Compound; Space group; Theory; Calculated direct gap E_g^dir [eV]; ρ [g/cm3]; Formation energy with respect to competing phases [meV atom⁻¹]
CsBi2Br7; Pnma; HSEsol; 3.45; 5.18; 1